Computed values

## NiSiF6·6H2O (space group R-3)
r²SCAN+U+rVV10 shifted to the HSE06 gap results
n_o(589 nm): 1.43
refractive index n_c at 589 nm: 1.44
lab value: refractive index 1.395 (single crystal, at 486 nm, in the basal plane), refractive index 1.4066 (single crystal, at 589 nm, along c)

## Sc2RuAg2 (space group I4/mmm)
r²SCAN results
average Bader volume per Sc atom: 10.8 Å³
average Bader volume per Ru atom: 24.9 Å³
average Bader volume per Ag atom: 21.1 Å³

## NiPS(100) surface (space group Pca2_1), 10.9-Å-thick slab
DFT-LDA results
near-Fermi-level density of states (DOS, window half-width ≈ 0.2 eV): 0.484 states/eV per atom

## Eu2PdZn (space group Pmc2_1)
r²SCAN results
magnitude of e²qQ/h at the Zn site: 13.2 MHz
highest zero-field quadrupole resonance frequency of the Zn nuclei: 3.64 MHz

## Ba8SrSb6 (space group R-3), evaluated at temperature T = 600 K
r²SCAN+rVV10 results
a-axis lattice thermal conductivity: 0.56 W m-1 K-1
κ_ph ∥ b: 0.56 W m-1 K-1
κ_lat (c axis): 0.49 W m-1 K-1

## Pd2Be3Si (space group R-3m)
r²SCAN results
bulk modulus: 178 GPa

## Ir2ZrSn (space group P6_3/mmc)
r²SCAN results
modulus of rigidity (G): 64.4 GPa
Young modulus: 175 GPa
Poisson's ratio (μ): 0.36
theoretical density: 13.5 g/cm^3
bulk modulus of elasticity: 201 GPa
universal anisotropy index (5G_V/G_R + K_V/K_R − 6): 0.09

## ScInGa2N4 (space group C2/m), neutral Ga vacancy, 32-atom cell
revPBE0 results
remark: doubtful: the moment doesn't fit the electron count, so bands are partly filled on this k-mesh
calculated widest gap in the density of states around E_F: 2.203 eV
calculated occupied-unoccupied gap: 0.000 eV
net magnetic moment of the simulation cell (spin only): 2.25 μ_B
largest atomic spin magnetic moment: 0.531 μ_B

## K2CrOF5 (space group Cmcm)
r²SCAN+U shifted to the HSE06 gap results
refractive index n (λ → ∞): 1.59
ion-clamped dielectric constant: 2.52
n at 589 nm: 1.61
long-wavelength birefringence: 0.207
birefringence at a wavelength of 589 nm: 0.229
ν_d: 35

## CaY2Ni4Ga2 (space group C2/m)
r²SCAN results
CIELAB lightness L*: 77
redness (a*): 3
color parameter b*: -1
CIELAB chroma C*: 3

## Ruddlesden-Popper Sr2ZrO4 (space group I4/mmm), electrons in the conduction band
HSE06 with spin–orbit coupling results
maximum S²σ/τ at 300 K: 9.0 ×10¹⁰ W/(m K² s)
maximum S²σ/τ at 600 K: 18 ×10¹⁰ W/(m K² s)
maximum S²σ/τ at 900 K: 27 ×10¹⁰ W/(m K² s)

## ordered Hf0.5Zr0.5O2 (space group Pc), complex of Mg replacing Hf and Sc replacing Hf, compositionally ordered alloy
HSE results
remark: the host may rearrange around Mg_Hf–Sc_Hf(+1); the host may rearrange around Mg_Hf–Sc_Hf(0)
(+/0) charge transition level above the VBM: 0.76 eV
donor ionization energy (+/0): 4.82 eV

## SnCd2SSe2 (space group P3m1)
LDA+SOC results
near-Fermi-level density of states (DOS, window half-width ≈ 0.2 eV): 0.108 states/eV per atom

## ordered Ga0.875Al0.125As (space group F-43m), Si replacing Al
HSE results
remark: further charges may be stable
(+/0) charge transition level above the VBM: 1.46 eV
donor ionization energy (+/0): 0.00 eV

## copper zinc germanium sulfide (space group Ama2)
HSE results
atomic volume: 18.9 Å³/atom

## Si2N2O (space group Cmc21), N on O's site next to O on N's site
HSE results
(+/0) charge transition level above the VBM: 1.12 eV
donor ionization energy (+/0): 5.48 eV
(0/2-) charge transition level above the VBM: 5.02 eV
(0/2-) charge transition level below the CBM: 1.59 eV